Within MACE-MPA-0 (machine-learned potential), a neutral Ta-on-Ni antisite in TaRhNi4 in F-43m (24-atom cell, from the pure elements) is found to have a defect formation enthalpy ΔH_f of 0.24 eV.
Within r2SCAN, FeRh6Zn5 in Immm is found to have an ω_p of 4.40 eV, an rms band velocity at the Fermi level of 4.79 ×10⁵ m/s, an electrical resistivity times electron MFP of 13.2 ×10⁻¹⁶ Ω m², a smallest principal plasma frequency of 3.83 eV, a maximum plasma frequency of 4.91 eV and a figure of merit ρλ along the optimal transport axis of 10.9 ×10⁻¹⁶ Ω m².
AgGa2Sn in C2/c was studied in r2SCAN, where its imaginary part of the interband dielectric function at 0.5 eV equals 178, its imaginary part of the interband dielectric function at 0.75 eV equals 99, its imaginary part of the interband dielectric function at 1 eV equals 68, its imaginary part of the interband dielectric function at 1.25 eV equals 44, its imaginary part of the interband dielectric function at 1.5 eV equals 35 and its imaginary part of the interband dielectric function at 2 eV equals 22.
The (100) facet of Sc2Cr2CSi2 in C2/m (8.5 Å thick layer) was studied in vdW-DF-cx, where its magnetic moment equals 0.42 μB/atom.